Formula	Space group	Functional	Signed inversion gap at the G0W0 level (negative when bands are inverted) [eV]
IrGeAs	Pmn2<sub>1</sub>, orthorhombic	G0W0 from HSE06 with spin-orbit coupling	1.00